First-principles data

cubic CuNiMnSb (space group F-43m, #216) / r2SCAN / cell volume V 231.0 Å³ / number of formula units Z 4
trigonal AlGaInSb₃ (space group P3m1, #156) / r2SCAN / cell volume V 185.6 Å³ / number of atoms in the cell 6
trigonal ZnMgO₂ (space group P3m1, #156) / rigid-ion Morse (force field) / cell volume V 47.37 Å³ / number of formula units Z 1
monoclinic CdZnAt₄ (space group P2/m, #10) / PET-MAD-S 1.6+D3(BJ) (machine-learned potential) / cell volume V (6 atoms) 212.7 Å³
monoclinic AgCu₃Rb₂Fr₂Te₄ (space group Cm, #8) / HSE06 / cell volume V 827.9 Å³ / number of atoms in the cell 24
α-SrSiO3 (space group C2/c) / PET-OMATPES (a learned potential that was trained on r²SCAN), at its own relaxed structure and not DFT's / cell volume V 895.2 Å³ / number of atoms in the cell 60
trigonal CrWSi₄C₆ (space group P3m1, #156) / SevenNet-0 (machine-learned potential) / cell volume V 128.8 Å³ / number of atoms in the cell 12
orthorhombic TiZrHf₂O₈ (space group Pmm2, #25) / MACE-MPA-0 (machine-learned potential) / cell volume V 134.8 Å³ / number of formula units Z 1
tetragonal GePb₃ (space group I-42d, #122) / PBEsol / cell volume V (16 atoms) 578.2 Å³ / volume per atom 36.13 Å³
orthorhombic VTi₄N₅ (space group Immm, #71) / vdW-DF2 / cell volume V 200.8 Å³ / number of atoms in the cell 20
AlB2-type niobium diboride / revPBE / cell volume V (Z = 1) 28.14 Å³ / volume per atom 9.380 Å³
orthorhombic Al₃NPAs (space group Imm2, #44) / LAK / cell volume V 208.8 Å³ / number of atoms in the cell 12
tetragonal CuMgO₂ (space group P4/mmm, #123) / PBE+D3(BJ) / cell volume V (4 atoms) 40.07 Å³
rhombohedral Ag₂Ge₂RuS₅ (space group R-3m, #166) / r²SCAN+rVV10 / cell volume V (hexagonal axes) 564.0 Å³ / number of atoms in the cell 30
tetragonal BaK₃Se₂I (space group P4/mmm, #123) / rev-vdW-DF2 / cell volume V 305.0 Å³ / number of atoms in the cell 7
trigonal Al₃CuNi₂ (space group P-3m1, #164) / LDA / cell volume V 70.43 Å³ / number of atoms in the cell 6 / volume per atom 11.74 Å³
orthorhombic CuNi₂Ta (space group Pmmm, #47) / HSE06 / cell volume V (4 atoms) 50.40 Å³
monoclinic Ni₃Fe₂ (space group C2/m, #12) / r2SCAN / cell volume V (10 atoms) 110.4 Å³
monoclinic V₂AlO₄ (space group P2/m, #10) / r2SCAN / cell volume V (Z = 1) 67.69 Å³ / volume per atom 9.670 Å³
rhombohedral manganese(II) hexafluorotitanate (space group R-3, #148) / B3PW91 / cell volume V (hexagonal axes, Z = 3) 380.9 Å³ / volume per atom 15.87 Å³
rhombohedral SnHfCd₂O₆ (space group R3, #146) / PBEsol / cell volume V (hexagonal axes, 30 atoms) 375.6 Å³
monoclinic Sn₂Ge₂C (space group Cm, #8) / r2SCAN / cell volume V (20 atoms) 437.1 Å³
orthorhombic Ti₃HfO₈ (space group Amm2, #38) / r2SCAN / cell volume V 265.8 Å³ / number of formula units Z 2
tetragonal Co₄Lu₃LaSi₄ (space group I4mm, #107) / r2SCAN / cell volume V 417.5 Å³ / number of atoms in the cell 24 / volume per atom 17.40 Å³
CsO (space group Immm) / CHGNet 0.3.0 (machine-learned potential) / cell volume V (8 atoms) 218.2 Å³
tetragonal Al₂HgO₄ (space group P-42m, #111) / MACE-MPA-0 (machine-learned potential) / cell volume V (Z = 1) 98.12 Å³
triclinic VRuF₆ (space group P-1, #2) / r²SCAN+U / cell volume V (8 atoms) 98.72 Å³
orthorhombic ZnPdAgMg (space group Pmmm, #47) / PET-OMat-S (machine-learned potential) / cell volume V (4 atoms) 64.49 Å³
MgTe (space group P4/nmm) / MACE-MPA-0+D3(BJ) (machine-learned potential) (remark: doubtful: it relaxed to a cell whose proportions differ from the given one's by over 8%) / cell volume V 117.3 Å³ / number of atoms in the cell 4 / volume per atom 29.32 Å³
monoclinic BiLaCaSrO₆ (space group P2₁, #4) / HSE06 / cell volume V 296.2 Å³ / number of atoms in the cell 20
tetragonal indium monoselenide (space group I4/mcm, #140) / r2SCAN / cell volume V 452.8 Å³ / number of atoms in the cell 16
monoclinic AsS₂ (space group C2, #5) / PET-MAD-S 1.6+D3(BJ) (machine-learned potential) / cell volume V 572.0 Å³ / number of formula units Z 8